DFT results

| Formula | Symmetry | System | Theory | Remark | Result |
|---|---|---|---|---|---|
| Bi2Co3O9 (bismuth cobalt oxide) | #197 | - | DFT-r2SCAN | - | mean atomic volume 11.6 A^3/atom |
| Cd4TeSe3 | P-43m | - | DFT-r2SCAN | - | NLO coefficient d_powder 35.1 pm/V; maximum SHG coefficient d for parallel pump and harmonic polarizations 48.0 pm/V; real part of the refractive index 2.62; Miller's ratio 0.174 pm/V |
| AgZnInTe3 (silver zinc indium telluride) | #8 | (51-2) surface plane | r²SCAN+rVV10 | - | surface energy 0.40 J m-2 |
| Rh-Mn-Al compound Rh2MnAl | #123 | - | DFT-r2SCAN | - | ħω_p (intraband, unscreened) 4.33 eV; lowest bare plasma energy over all polarisations 4.10 eV; position of the lowest plasmon resonance 17.10 eV; αs (opaque sample) 46 %; daylight transmission at 10 nm thickness 28 %; hyperbolic bandwidth 0.00 eV |
| Ag3GeF8 | #21 | - | DFT-HSE06 | - | computed spin-resolved band gap (one channel) 3.86 eV |
| Ni-Cu-Zn compound Ni2CuZn4 | #139 | - | DFT-r2SCAN | - | L* 80; redness (a*) 2; color parameter b* 5; CIELAB chroma 5 |
| K2NpTiO6 (potassium neptunium titanium oxide) | #225 | - | DFT-HSE06 | - | computed direct gap Eg^dir 3.26 eV |
| SrLaAsS | #160 | - | DFT-HSE06 | - | computed band gap 1.28 eV |
| Ba-Mg-Pt compound BaMg3Pt | #221 | - | DFT-r2SCAN | - | net spin magnetic moment including spin–orbit interaction 0.51 μB per formula unit |
| Sm3BiO7 (samarium bismuth oxide) | #63 | - | DFT-r2SCAN | - | mean atomic volume 14.7 A^3/atom |
| rutile stannic oxide | #136 | In–vacancy pair moving on the Sn sublattice, q = -5 | DFT-r2SCAN | r2SCAN's barrier changed by -0.46 eV from the smaller supercell to the larger, so it may not be converged in the cell's size; The guest and the vacancy have formal charges of one sign, so they may repel, and be kept together only by the definition | migration barrier in all three dimensions 2.21 eV; max. ETS over solute jumps 2.00 eV |
| C10H6S2 | P-1 | - | DD-r²SCANH | - | computed band gap 4.30 eV |
| Pd-In compound Pd7In | #139 | - | PET-OMAD-S (machine-learned potential) | - | formation energy per atom -0.23 eV per atom |
| K2Mg3SiAs4 | #21 | - | r²SCAN+rVV10 | - | electric field gradient Vzz at K 0.93 ×10²¹ V/m²; asymmetry parameter of the electric field gradient at K 0.97; unsigned quadrupole coupling constant (QCC) of K 1.35 MHz; highest-frequency K NQR line 0.773 MHz; electric field gradient Vzz at Si 0.185 ×10²¹ V/m²; asymmetry parameter of the electric field gradient at Si 0.01 |
| Zn3VO5 (zinc vanadium oxide) | #4 | - | r²SCAN+U | - | calculated density 4.62 g/cm³; E_compound − E_competing phases 65 meV/atom |
| Nb4CrSi3 | I4/mcm | - | DFT-r2SCAN | - | shear modulus 114 GPa; Young's modulus E 283 GPa |